Simulation summary

formula & symmetry & theory & result \\
\hline
Zr4ZnC2Sb & P-6m2 & DFT-r2SCAN & Zr 4d electron count per atom (filled states) 3.0; centre of gravity of the occupied Zr 4d states with respect to the Fermi energy -2.54 eV; Zn 3d electron count per atom (filled states) 9.9; centre of gravity of the occupied Zn 3d states with respect to the Fermi energy -6.82 eV; C 2p electron count per atom (filled states) 3.3; centre of gravity of the occupied C 2p states with respect to the Fermi energy -3.25 eV \\
La2PtSi & Amm2 & DFT-r2SCAN & Si 3p electron count per atom (filled states) 3.0; centre of gravity of the occupied Si 3p states with respect to the Fermi energy -2.08 eV \\
Fe2AlGe & Pm-3m & DFT-r2SCAN & Ge 4p electron count per atom (filled states) 2.9; centre of gravity of the occupied Ge 4p states with respect to the Fermi energy -4.96 eV \\
Cs3Mg2Br7 & I4/mmm & r2SCAN+rVV10 & Cs 5p electron count per atom (filled states) 6.0; cesium 5p band centre (filled states only, valence band top at zero) -6.49 eV; Br 4p electron count per atom (filled states) 5.8; bromine 4p band centre (filled states only, valence band top at zero) -1.21 eV \\
Ba2HgWO6 & C2/m & DFT-r2SCAN & Ba 5p electron count per atom (filled states) 5.9; barium 5p band centre (filled states only, valence band top at zero) -10.92 eV; Hg 5d electron count per atom (filled states) 9.9; mercury 5d band centre (filled states only, valence band top at zero) -5.12 eV; W 5d electron count per atom (filled states) 3.1; tungsten 5d band centre (filled states only, valence band top at zero) -4.22 eV \\
K2Na2Eu4Ta2O13 & C2/c & DFT-r2SCAN & K 3p electron count per atom (filled states) 6.0; potassium 3p band centre (filled states only, valence band top at zero) -13.09 eV; Eu 5d electron count per atom (filled states) 1.2; europium 5d band centre (filled states only, valence band top at zero) -2.87 eV; Eu 4f electron count per atom (filled states) 6.2; europium 4f band centre (filled states only, valence band top at zero) -0.96 eV \\
Ti4AuGeN2 & P-6m2 & DFT-r2SCAN & Ge 4p electron count per atom (filled states) 2.9; centre of gravity of the occupied Ge 4p states with respect to the Fermi energy -3.75 eV; N 2p electron count per atom (filled states) 4.1; centre of gravity of the occupied N 2p states with respect to the Fermi energy -5.75 eV \\
TlSbCl6 & C2/c & r2SCAN+rVV10 & Cl 3p electron count per atom (filled states) 5.4; chlorine 3p band centre (filled states only, valence band top at zero) -1.43 eV \\